## Rb2Ag2PuTe4 [C2/m]
r2SCAN+rVV10 results
volume of the unit cell (Z = 2): 594.4 Å³

## LiBiSnTe3 [P3m1]
r2SCAN+rVV10 results
volume of the unit cell (6 atoms): 182.0 Å³

## lithium hydride (LiH) [Fm-3m]
LDA results
volume of the unit cell: 59.68 Å³
number of atoms in the cell: 8

## BaMnIn2O5 [I4/mcm]
r2SCAN results
volume of the unit cell (36 atoms): 471.2 Å³

## double perovskite Sr2CaOsO6
r2SCAN results
volume of the unit cell (20 atoms): 274.8 Å³

## Ca3Sc8In3S16 [R-3m]
r2SCAN results
volume of the unit cell (hexagonal axes): 2030 Å³
number of atoms in the cell: 90
volume per atom: 22.56 Å³

## lithium iron silicate (Li2FeSiO4) [P21/m]
r2SCAN+U results
volume of the unit cell: 164.3 Å³
number of formula units Z: 2

## Y2ZnO4 [Fd-3m]
r2SCANh results
volume of the unit cell (56 atoms): 791.3 Å³
volume per atom: 14.13 Å³

## MgZnO2 [Pmn21]
LDA results
volume of the unit cell: 95.67 Å³
number of formula units Z: 2

## HfZr2Cu [P4/mmm]
MACE-MPA-0 (machine-learned potential) results
volume of the unit cell (Z = 1): 80.54 Å³

## Na2BaSrP2 [P-4m2]
HISS results
volume of the unit cell (6 atoms): 184.4 Å³

## LaPtAs [I41md]
HSE06 results
volume of the unit cell: 270.7 Å³
number of formula units Z: 4
volume per atom: 22.55 Å³

## 2H-zinc selenide
PBE results
volume of the unit cell: 94.01 Å³
number of formula units Z: 2
volume per atom: 23.50 Å³

## Ta3V2N5 [P-6m2]
PBEsol results
volume of the unit cell: 97.97 Å³
number of formula units Z: 1

## KNi2O4 [Pmmn]
r2SCAN+rVV10 results
volume of the unit cell (28 atoms): 343.3 Å³
volume per atom: 12.26 Å³

## VOTe [Pmmn]
r2SCAN+rVV10 results
volume of the unit cell (Z = 2): 105.2 Å³

## CdHgSSe [P3m1]
r2SCAN results
volume of the unit cell: 329.2 Å³
number of formula units Z: 3

## RbTlAu2I4 [I222]
r2SCAN results
volume of the unit cell (Z = 2): 653.1 Å³
volume per atom: 40.82 Å³

## IrZnAl2 [Fm-3m]
r2SCAN+rVV10 results
volume of the unit cell: 220.5 Å³
number of formula units Z: 4

## aluminum phosphate (AlPO4) [I-4]
r2SCAN0 results
volume of the unit cell (12 atoms): 185.3 Å³

## molybdenum (Mo)
HSE06+D3 results
volume of the unit cell: 29.76 Å³
number of atoms in the cell: 2
volume per atom: 14.88 Å³

## EuInN [Cmcm]
r2SCAN results
volume of the unit cell: 229.0 Å³
number of formula units Z: 4

## La2ScInO6 [Fm-3m]
SevenNet-l3i5 (machine-learned potential) results
volume of the unit cell: 559.3 Å³
number of atoms in the cell: 40

## gold diantimonide (AuSb2) [Pa-3]
r2SCAN results
volume of the unit cell (12 atoms): 306.2 Å³
volume per atom: 25.52 Å³

## A15 Nb3Pt
MACE-MPA-0 (machine-learned potential) results
volume of the unit cell: 140.1 Å³
number of formula units Z: 2

## copper(III) oxide (Cu2O3) [Fdd2]
r2SCAN results
volume of the unit cell (40 atoms): 392.8 Å³
volume per atom: 9.820 Å³

## TiCoSi [P-62m]
r2SCAN results
volume of the unit cell (Z = 3): 115.6 Å³

## NbVN2 [Fdd2]
PBEsol results
volume of the unit cell (Z = 16): 612.6 Å³

## MnP-type platinum monogermanide [Pnma]
PET-OMat-S (machine-learned potential) results
volume of the unit cell: 134.7 Å³
number of formula units Z: 4

## WN2 [Fd-3m]
HSE06 results
volume of the unit cell (Z = 8): 609.6 Å³

## TiSn2NbS8 [P3m1]
BEEF-vdW results
volume of the unit cell (12 atoms): 279.7 Å³
volume per atom: 23.31 Å³

## Ag6Ga [C2/m]
HSE06 results
volume of the unit cell: 244.6 Å³
number of formula units Z: 2
volume per atom: 17.47 Å³